{"formula": "monoclinic Mg₄NiO₅(2 0 1) surface", "sg": "C2/m, #12", "case": "terminated by half a plane of Ni over O", "xc": "r2SCAN+U", "empty surface states below conduction bottom [eV]": 1.11, "tensile surface stress averaged over directions [N/m]": 1.6}
{"formula": "Li2O", "sg": "Pnma", "case": "(001) surface, ending in Li over O", "xc": "DFT-r2SCAN", "empty surface states below conduction bottom [eV]": 3.54, "tensile surface stress averaged over directions [N/m]": -0.6}
{"formula": "orthorhombic Cr₂SiO₄(0 0 1) surface", "sg": "Fddd, #70", "case": "terminated by 2 O over Cr₂Si", "xc": "r2SCAN+U", "empty surface states below conduction bottom [eV]": 0.41, "tensile surface stress averaged over directions [N/m]": 1.8}
{"formula": "orthorhombic Mg₃ZnO₄(1 0 2) surface", "sg": "Pmmm, #47", "case": "terminated by Mg₃ZnO₄ over Mg₃ZnO₄", "xc": "DFT-r2SCAN", "empty surface states below conduction bottom [eV]": 0.56, "tensile surface stress averaged over directions [N/m]": 3.7}
{"formula": "orthorhombic Ca₃SiO(1 1 0) surface", "sg": "Imma, #74", "case": "terminated by half a plane of CaSi over Ca", "xc": "DFT-r2SCAN", "empty surface states below conduction bottom [eV]": 0.24, "tensile surface stress averaged over directions [N/m]": 0.3}
{"formula": "monoclinic C₃₂H₂₈CaO₁₄PbS₄(0 1 0) surface", "sg": "C2/m, #12", "case": "terminated by 2 H over C₂S", "xc": "r2SCAN+rVV10", "empty surface states below conduction bottom [eV]": 1.51, "tensile surface stress averaged over directions [N/m]": -0.1}
{"formula": "orthorhombic Hf₂N₂S(0 0 1) surface", "sg": "Immm, #71", "case": "terminated by half a plane of S over Hf", "xc": "DFT-r2SCAN", "empty surface states below conduction bottom [eV]": 0.14, "tensile surface stress averaged over directions [N/m]": -1.0}
{"formula": "LaCrO3", "sg": "Pm-3m", "case": "(210) surface, ending in half a plane of LaO over CrO2", "xc": "r2SCAN+U", "empty surface states below conduction bottom [eV]": 0.86, "tensile surface stress averaged over directions [N/m]": 0.2}
{"formula": "kyanite-type Al₂GeO₅(0 1 0) surface", "case": "terminated by Al₂O₄ over AlGe₂O₄", "xc": "DFT-r2SCAN", "empty surface states below conduction bottom [eV]": 0.16, "tensile surface stress averaged over directions [N/m]": -2.4}
{"formula": "rhombohedral YScO₃(0001) surface", "sg": "R-3, #148", "case": "terminated by Y over 3 O", "xc": "DFT-r2SCAN", "empty surface states below conduction bottom [eV]": 1.84, "tensile surface stress averaged over directions [N/m]": 0.1}
{"formula": "orthorhombic K₃FeO₄(0 0 1) surface", "sg": "Pnma, #62", "case": "terminated by K₂O over O", "xc": "r2SCAN+U", "empty surface states below conduction bottom [eV]": 0.16, "tensile surface stress averaged over directions [N/m]": 0.2}
{"formula": "V2SiO4", "sg": "Pnma", "case": "(110) surface, ending in 2 O over SiO, O, V and 2 V", "xc": "r2SCAN+U", "empty surface states below conduction bottom [eV]": 1.42, "tensile surface stress averaged over directions [N/m]": 0.4}